Simulation summary

V2MoC3 (P63/mmc, hexagonal) by DFT (r2SCAN) => magnetic moment 0.00 μB/atom
FeO (C2/c) by r2SCAN+U => magnetic moment 0.00 μB/atom
SnGeTeSe (P63mc, hexagonal) by DFT (r2SCAN) => magnetic moment 0.00 μB/atom
Ni12Ag3Sn (P4/mmm, tetragonal) by DFT (PBEsol) => magnetic moment 0.26 μB/atom
BaSrIn2Se5 (Pna21, orthorhombic) by DFT (r2SCAN) => magnetic moment 0.00 μB/atom
TiCrMn2 (P4/mmm, tetragonal) by DFT (r2SCAN) => magnetic moment 0.44 μB/atom
MnNi14Zn (Amm2, orthorhombic) by DFT (r2SCAN) => magnetic moment 0.81 μB/atom
NbMoN (P4/nmm) by DFT (r2SCAN) => magnetic moment 0.00 μB/atom
Pu3AsO3 (R-3, rhombohedral) by DFT (r2SCAN) => magnetic moment 2.14 μB/atom
PbMn2Br6 (C2/m, monoclinic), atomically thin sheet, 1 layer by optB86b-vdW+U => magnetic moment 1.11 μB/atom
Bi6CdTe4 (R-3m) by r2SCAN+rVV10 => magnetic moment 0.00 μB/atom
Au(AsF6)2 (P-1) by r2SCAN+rVV10 => magnetic moment 0.00 μB/atom
PtF5 (P21/c, monoclinic) by r2SCAN+rVV10 => magnetic moment 0.17 μB/atom
filled skutterudite LaCo4Sb12 by DFT (r2SCAN) => magnetic moment 0.18 μB/atom
Gd2VAsO8 (Pmma), 2 + 2 superlattice by HISS => magnetic moment 1.17 μB/atom
Y7Co2S2 (Imm2, orthorhombic) by DFT (r2SCAN) => magnetic moment 0.00 μB/atom